Simulation summary

Sn4GeTe5 [R-3m] by MACE-MPA-0 (machine-learned potential) => lowest optical phonon at the zone centre (negative if imaginary) -37.46 cm⁻¹